Q: What does DFT-HSE06 give for VS in P4_2/mcm?
A: The theoretical min. direct gap is 2.02 eV.

Q: What does DFT-HSE06 give for Mn3Ge5Br16 in C2/m?
A: The theoretical min. direct gap is 3.52 eV and the theoretical Eg^SOC is 3.41 eV.

Q: What does DFT-r2SCAN give for CsTe4 in P21/c?
A: The theoretical min. direct gap is 0.73 eV.

Task: estimate the DFT-HSE06 result for C15H12N2O6 in P-1.
Answer: theoretical min. direct gap 3.87 eV and theoretical Eg^SOC 3.87 eV

Task: estimate the DFT-r2SCAN result for Ca2HfSnO6 in P21/c.
Answer: theoretical min. direct gap 5.18 eV and theoretical Eg^SOC 5.08 eV

Q: What does DFT-HSE06 give for CoCr2SeS3 in Imm2?
A: The theoretical min. direct gap is 1.80 eV.

Task: estimate the GW (G₀W₀@r²SCAN) result for Sr2PdO3 in Immm.
Answer: theoretical min. direct gap 2.56 eV, Z(VBM) 0.74, Z(CBM) 0.76, theoretical Eg^SOC 2.16 eV and theoretical smallest same-k valence-to-conduction gap with SOC 2.56 eV

Task: estimate the DFT-HSE06 result for Mg3Si4O10(O2) in Cc.
Answer: theoretical min. direct gap 5.52 eV

Task: estimate the DFT-HSE06 result for As2S5 in Fdd2.
Answer: theoretical min. direct gap 3.10 eV and theoretical Eg^SOC 2.98 eV
As measured, As2S5 (amorphous) has an optical gap of 2.2 eV (optical absorption edge).

Task: estimate the DFT-HSE06 result for Nd2TiVO6 in P21/c (remark: 4f levels left out).
Answer: theoretical min. direct gap 1.85 eV

Q: What does DFT-HSE06 give for Ag2FeSnSe4 in Pmn2_1?
A: The theoretical min. direct gap is 0.95 eV.

Q: What does DFT-HSE06 give for Rb3Pu3NbS8 in R-3m?
A: The theoretical min. direct gap is 1.20 eV.